First-principles data

vdW-DF3-opt1 predicts that Ca₃Cu₆As₃Sb₂P [P31m, No. 157] (remark: doubtful: it includes the strain energy of another functional's geometry) has a mixing enthalpy with respect to P3m1 CaCu₂AsSb and P3m1 CaCu₂AsP of 3.569 meV per atom.